Computed values

crystal & symmetry & case & theory & CO adsorption energy (RPBE) [eV] \\
\hline
As2LaO2Pd2Sr & P4mm & (001) face, slab: large & RPBE & -0.37 \\